{"compound": "ZnHgSe₂", "space_group": "Cmmm, No. 65", "method": "r²SCANh", "remark": "doubtful: it includes the strain energy of another functional's geometry", "energy of mixing ΔE_mix (reference states: HgSe and ZnSe, both in space group P42/mnm) [meV per atom]": 15.47}